Calculated properties

1. pyrochlore Yb2V2O7: r2SCAN+U states at the Fermi level 0.55 per eV per atom
2. Na3N (Pnma): DFT-r2SCAN interband ε2 (3 eV) 5.9, interband ε2 (5 eV) 2.1
3. Pd8InGe2 (C2/m): DFT-r2SCAN formation energy -0.42 eV/atom
4. SrMg2P2O8 (10-11) surface (P-3), 7.8 Å thick: SevenNet-0 (machine-learned potential) surface energy 0.46 J/m2
5. Mg2Cd4SSe5 (Pm), neutral Se vacancy (site 3 of 5), 48-atom cell: GW (G0W0@r2SCAN) (remark: doubtful: the k-points may have missed a band edge, or a crossing of bands) calculated widest gap near the Fermi level 2.562 eV, calculated gap between filled and empty levels 2.562 eV
6. Mn11Si5 (Pm-3m): r2SCAN + spin-orbit coupling spin magnetisation 0.07 T
7. RaNbF6 (C2/m): DFT-r2SCAN Curie Weiss temperature -0.25 K
8. λ-PrBO3, temp. 600 K: DFT-r2SCAN lattice thermal conductivity within one 100 nm grain (a) 1.9 W/(m K), lattice thermal conductivity within one 100 nm grain (b) 2.1 W/(m K), lattice thermal conductivity within one 100 nm grain (c) 2.1 W/(m K)
9. Rb2KCd2Cl7 (I4/mmm): r2SCAN+rVV10 field gradient Vzz (Rb) -1.84 ×10²¹ V/m², field gradient's asymmetry (Rb) 0.00, quadrupole coupling size (Rb) 5.95 MHz, highest NQR line (Rb) 2.98 MHz, field gradient Vzz (K) 0.25 ×10²¹ V/m², field gradient's asymmetry (K) 0.00
10. Ti4SnSbN2 (P-6m2): DFT-r2SCAN formation energy -1.15 eV/atom
11. LaCuGe2 (R-3m): DFT-r2SCAN density 7.117 g/cm³, mean distance to the nearest neighbour 2.661 Å, lattice constant a 4.145 Å, lattice constant c 16.36 Å, mean distance from the Cu site to its 6 nearest neighbours 2.524 Å
12. YCuTe2 (P3m1): r2SCAN+rVV10 and r2SCAN electron Frohlich coupling 0.617, electron polaron binding 13 meV, electron polaron mass 0.57 m_e, hole Frohlich coupling 0.535, hole polaron binding 12 meV, hole polaron mass 0.45 m_e
13. DyBr2Cl (C2/m): r2SCAN+rVV10 (remark: 4f levels left out) calculated excess of a free layer's least direct gap over its band gap 0.08 eV, depth of a free layer's highest filled level below the vacuum's 7.94 eV, step in the vacuum level across a free layer 0.00 eV, calculated excess of a free layer's band gap over the crystal's 0.42 eV, exfoliation energy 9.6 meV/Å²
14. cubic CdS(110)/monoclinic Ga4GeO8(001) heterostructure: r2SCAN+rVV10 with HSE06 band edges valence offset (film less substrate) 2.30 eV, conduction offset (film less substrate) 0.165 eV
15. NdMnO3 (Pnma): r2SCAN+U vibrational free energy (50 K) 60 meV/atom, vibrational free energy (100 K) 58 meV/atom, vibrational free energy (200 K) 49 meV/atom, vibrational free energy (298 K) 32 meV/atom, vibrational free energy (600 K) -58 meV/atom, vibrational free energy (1000 K) -233 meV/atom
16. zinc-blende Ge0.5Si0.5: r2SCAN+rVV10 volume 21.2 Å³/atom
17. IrAgSn4 (P4/mmm): DFT-PBEsol bulk modulus 85 GPa
18. ZrTa3Ni2 (Fmm2): DFT-r2SCAN states at Fermi level with spin-orbit coupling 0.93 per eV per atom, cohesive energy with spin-orbit coupling 6.44 eV/atom
19. AgS2O6Cl2 (P-1): r2SCAN+rVV10 hole mass (at 5° from the normal to the ac plane) 2.8 m_e, hole mass (at 5° from a) 6.2 m_e, hole mass (at 4° from the normal to the ab plane) 30 m_e
20. MoRuZn (I4mm): DFT-r2SCAN states at the Fermi level per eV per atom of its element (Mo 4d) 0.73, states at the Fermi level per eV per atom of its element (Ru 4d) 0.52, states at the Fermi level per eV per atom of its element (Zn 3d) 0.023
21. LaY2AcSe4 (P2/m): r2SCAN+rVV10 band centre from the Fermi level (filled shells, Ac 5f) -3.67 eV, electrons per atom (filled shells, Se 4p) 4.5, band centre from the Fermi level (filled shells, Se 4p) -4.87 eV
22. Ga3PTe3 (Cm): r2SCAN + spin-orbit coupling (remark: The undoped crystal's own electrons and holes change the coefficient by 10 μV/K or more up to 10¹⁹ per cm³ at 300 K, up to 10²⁰ at 600 K and up to 10²⁰ at 900 K, and the second set's often at heavier doping and lower temperature too. Those values, of which some even have their sign reversed, hang on the gap, and on giving electrons and holes the same relaxation time. r2SCAN usually makes a gap too narrow. HSE06 gives these bands a gap of 0.38 eV) undoped conductivity over relaxation time (third, 300 K) 0.30 ×10¹⁸ per Ω m s, undoped conductivity over relaxation time (third, 600 K) 1.5 ×10¹⁸ per Ω m s, undoped conductivity over relaxation time (third, 900 K) 3.6 ×10¹⁸ per Ω m s
23. Ca3Zn4Sn4 (Immm): DFT-r2SCAN states at the Fermi level per eV per atom of its element (Ca 3d) 0.15, states at the Fermi level per eV per atom of its element (Zn 3d) 0.005, states at the Fermi level per eV per atom of its element (Sn 5s) 0.016, states at the Fermi level per eV per atom of its element (Sn 5p) 0.20
24. C7H5Cl3O (P21/c): r2SCAN+rVV10 mean Bader basin volume (C) 9.4 Å³, mean Bader basin volume (H) 6.1 Å³, mean Bader basin volume (O) 12.8 Å³, mean Bader basin volume (Cl) 29.2 Å³
25. SrNiReO6 (C2): r2SCAN+U Curie temperature 2.3 K, mean field temperature 5.4 K, Curie Weiss temperature 5.4 K, magnon bandwidth 5.3 meV, spin wave stiffness 4.7 meV Å², exchange stiffness 0.02 pJ/m
26. Y3Mg3RhPdCu (P-6): DFT-r2SCAN mean Bader basin volume (Y) 17.3 Å³, mean Bader basin volume (Mg) 8.4 Å³, mean Bader basin volume (Rh) 37.7 Å³, mean Bader basin volume (Pd) 36.8 Å³, mean Bader basin volume (Cu) 38.5 Å³
27. C24H24MnN6O4 (P-1): r2SCAN+rVV10 elastic constant (C45) -2.3 GPa, elastic constant (C46) -1.8 GPa, elastic constant (C56) -1.7 GPa
28. ZrPd8Al2 (C2/m): DFT-r2SCAN states at the Fermi level 0.43 per eV per atom
29. tetragonal Mg2TiO4 (1 0 0) surface, terminated by a half layer of O over 2 Mg, from the bulk band edges: DFT-HSE06 surface electron affinity 1.45 eV
30. KAc2PaSe6 (R3): r2SCAN+rVV10 shifted to the HSE06 gap onset of direct absorption at 1 per μm 3.12 eV, calculated onset above band gap 0.22 eV, onset of direct absorption at 10 per μm 3.20 eV, direct absorption at 589 nm 0.00 per μm, efficiency of an ideal solar cell 0.5 μm thick by direct absorption 3.9 %
31. β-In0.5Ga1.5O3/β-Al0.25In0.5Ga1.25O3 heterojunction on β-In0.5Ga1.5O3(−201): a dielectric-dependent hybrid + spin-orbit coupling electron barrier from the first layer into the second 0.143 eV, calculated first layer's gap 4.42 eV, calculated second layer's gap 4.51 eV
32. Mn2TiSnO6 (R3): DFT-HSE06 electronic permittivity 4.70, refractive index 2.17, birefringence 0.053, reflectance below the gap 0.136, electronic polarisability 14.8 Å³ per formula unit